Simulation summary

We ran r²SCAN on wurtzite-derived WZn3N4 (evaluated at temperature T = 600 K) and found that its median phonon mean free path for heat conduction is 86 nm, its median heat-carrier speed is 2.8 km s⁻¹ and its median lifetime of the phonons responsible for heat conduction is 24 ps.
We ran r2SCAN+rVV10 on Sn2HgMgP4 [I-4, tetragonal] (evaluated at temperature T = 600 K) and found that its median phonon mean free path for heat conduction is 30 nm, its median heat-carrier speed is 1.8 km s⁻¹ and its median lifetime of the phonons responsible for heat conduction is 14 ps.
When SrTa2O6 [P4/mmm] (at 300 K) is calculated with r²SCAN, the median phonon mean free path for heat conduction is 9.4 nm, the median heat-carrier speed is 3.5 km s⁻¹ and the median lifetime of the phonons responsible for heat conduction is 2.7 ps.
When calcite-type AlBO3 (evaluated at temperature T = 600 K) is calculated with r²SCAN, the median phonon mean free path for heat conduction is 13 nm, the median heat-carrier speed is 5.7 km s⁻¹ and the median lifetime of the phonons responsible for heat conduction is 2.3 ps.
When ScVO4 [Cmcm] (at 300 K) is calculated with r²SCAN, the median phonon mean free path for heat conduction is 31 nm, the median heat-carrier speed is 3.4 km s⁻¹ and the median lifetime of the phonons responsible for heat conduction is 8.5 ps.
We ran r2SCAN+U on schafarzikite-type MnSb2O4 (evaluated at temperature T = 600 K) and found that its median phonon mean free path for heat conduction is 6.4 nm, its median heat-carrier speed is 1.9 km s⁻¹ and its median lifetime of the phonons responsible for heat conduction is 3.4 ps.
When AlGaZnTeSe3 [P1, triclinic] (evaluated at temperature T = 300 K) is calculated with r2SCAN+rVV10, the median phonon mean free path for heat conduction is 110 nm, the median heat-carrier speed is 2.2 km s⁻¹ and the median lifetime of the phonons responsible for heat conduction is 45 ps.
When InPSeS3 [P1, triclinic] (evaluated at temperature T = 600 K) is calculated with r2SCAN+rVV10, the median phonon mean free path for heat conduction is 23 nm, the median heat-carrier speed is 2.1 km s⁻¹ and the median lifetime of the phonons responsible for heat conduction is 10 ps.
When In2S3 [I41/amd] (at 600 K) is calculated with r²SCAN, the median phonon mean free path for heat conduction is 38 nm, the median heat-carrier speed is 2.4 km s⁻¹ and the median lifetime of the phonons responsible for heat conduction is 16 ps.
We ran r2SCAN+rVV10 on Ba5Sb4 [Cmce, orthorhombic] (evaluated at temperature T = 300 K) and found that its median phonon mean free path for heat conduction is 16 nm, its median heat-carrier speed is 1.6 km s⁻¹ and its median lifetime of the phonons responsible for heat conduction is 9.5 ps.
When Ca10P6O24Te [P-3, trigonal] (evaluated at temperature T = 300 K) is calculated with r²SCAN, the median phonon mean free path for heat conduction is 3.7 nm, the median heat-carrier speed is 2.1 km s⁻¹ and the median lifetime of the phonons responsible for heat conduction is 1.5 ps.
We ran r²SCAN on BiGaO3 [R3c] (at 300 K) and found that its median phonon mean free path for heat conduction is 50 nm, its median heat-carrier speed is 2.7 km s⁻¹ and its median lifetime of the phonons responsible for heat conduction is 16 ps.
We ran r²SCAN on Mn5Ge2 [Ibam] (at 600 K) and found that its median phonon mean free path for heat conduction is 4.8 nm, its median heat-carrier speed is 2.3 km s⁻¹ and its median lifetime of the phonons responsible for heat conduction is 1.9 ps.
We ran r²SCAN on ordered Sr0.25Ca0.75F2 [Pm-3m, cubic] (evaluated at temperature T = 600 K) and found that its median phonon mean free path for heat conduction is 6.8 nm, its median heat-carrier speed is 3.1 km s⁻¹ and its median lifetime of the phonons responsible for heat conduction is 1.9 ps.
When MgSr2SbAs [Cmc2_1, orthorhombic] (evaluated at temperature T = 600 K) is calculated with r2SCAN+rVV10, the median phonon mean free path for heat conduction is 14 nm, the median heat-carrier speed is 1.9 km s⁻¹ and the median lifetime of the phonons responsible for heat conduction is 6.3 ps.
We ran r2SCAN+rVV10 on Zn2SnTe4 [P-42m] (at 300 K) and found that its median phonon mean free path for heat conduction is 65 nm, its median heat-carrier speed is 1.6 km s⁻¹ and its median lifetime of the phonons responsible for heat conduction is 37 ps.
When Bi2NiGaO6 [R3] (at 300 K) is calculated with r2SCAN+U, the median phonon mean free path for heat conduction is 59 nm, the median heat-carrier speed is 2.4 km s⁻¹ and the median lifetime of the phonons responsible for heat conduction is 21 ps.
We ran r²SCAN on Cr2CoSe4 [C2/m, monoclinic] (evaluated at temperature T = 300 K) and found that its median phonon mean free path for heat conduction is 19 nm, its median heat-carrier speed is 2.5 km s⁻¹ and its median lifetime of the phonons responsible for heat conduction is 7.1 ps.
We ran r²SCAN on TiFeIrAl [F-43m] (at 600 K) and found that its median phonon mean free path for heat conduction is 36 nm, its median heat-carrier speed is 3.2 km s⁻¹ and its median lifetime of the phonons responsible for heat conduction is 9.1 ps.
We ran r2SCAN+U on Na3Co2SbO6 [C2/m] (at 600 K) and found that its median phonon mean free path for heat conduction is 12 nm, its median heat-carrier speed is 3.5 km s⁻¹ and its median lifetime of the phonons responsible for heat conduction is 3.2 ps.
When langasite-type NbFe3Ba3Si2O14 (evaluated at temperature T = 600 K) is calculated with r2SCAN+U, the median phonon mean free path for heat conduction is 10 nm, the median heat-carrier speed is 2.5 km s⁻¹ and the median lifetime of the phonons responsible for heat conduction is 3.6 ps.
When Cu2ZrTe2S [C2/m] (at 300 K) is calculated with r²SCAN, the median phonon mean free path for heat conduction is 61 nm, the median heat-carrier speed is 1.9 km s⁻¹ and the median lifetime of the phonons responsible for heat conduction is 31 ps.
When Sc2GeO5 [C2/c, monoclinic] (evaluated at temperature T = 600 K) is calculated with r²SCAN, the median phonon mean free path for heat conduction is 35 nm, the median heat-carrier speed is 3.7 km s⁻¹ and the median lifetime of the phonons responsible for heat conduction is 7.9 ps.
We ran r²SCAN on tetragonal PdO [P42/mmc] (at 600 K) and found that its median phonon mean free path for heat conduction is 49 nm, its median heat-carrier speed is 3.0 km s⁻¹ and its median lifetime of the phonons responsible for heat conduction is 13 ps.
We ran r²SCAN on Li2PO2N [Cmc2_1, orthorhombic] (evaluated at temperature T = 600 K) and found that its median phonon mean free path for heat conduction is 19 nm, its median heat-carrier speed is 4.3 km s⁻¹ and its median lifetime of the phonons responsible for heat conduction is 4.1 ps.
When Ni4ZrHf2Sb4 [I-42m, tetragonal] (evaluated at temperature T = 600 K) is calculated with r²SCAN, the median phonon mean free path for heat conduction is 43 nm, the median heat-carrier speed is 2.6 km s⁻¹ and the median lifetime of the phonons responsible for heat conduction is 12 ps.
We ran r²SCAN on HgCu2GeSeS3 [Cm, monoclinic] (evaluated at temperature T = 300 K) and found that its median phonon mean free path for heat conduction is 61 nm, its median heat-carrier speed is 1.8 km s⁻¹ and its median lifetime of the phonons responsible for heat conduction is 27 ps.
When ZrMgN2 [I4_1/amd, tetragonal] (evaluated at temperature T = 600 K) is calculated with r²SCAN, the median phonon mean free path for heat conduction is 43 nm, the median heat-carrier speed is 4.9 km s⁻¹ and the median lifetime of the phonons responsible for heat conduction is 5.6 ps.
When rock-salt ZrN [Fm-3m, cubic] (evaluated at temperature T = 600 K) is calculated with r²SCAN, the median phonon mean free path for heat conduction is 120 nm, the median heat-carrier speed is 3.8 km s⁻¹ and the median lifetime of the phonons responsible for heat conduction is 26 ps.
We ran r²SCAN on NpCuKS3 [Cmcm, orthorhombic] (evaluated at temperature T = 300 K) and found that its median phonon mean free path for heat conduction is 35 nm, its median heat-carrier speed is 2.3 km s⁻¹ and its median lifetime of the phonons responsible for heat conduction is 15 ps.
When SnF4 [I4_1/a, tetragonal] (evaluated at temperature T = 600 K) is calculated with r²SCAN, the median phonon mean free path for heat conduction is 9.4 nm, the median heat-carrier speed is 2.3 km s⁻¹ and the median lifetime of the phonons responsible for heat conduction is 3.7 ps.
We ran r²SCAN on MoZnMg2N4 [I-42m, tetragonal] (evaluated at temperature T = 600 K) and found that its median phonon mean free path for heat conduction is 59 nm, its median heat-carrier speed is 3.8 km s⁻¹ and its median lifetime of the phonons responsible for heat conduction is 15 ps.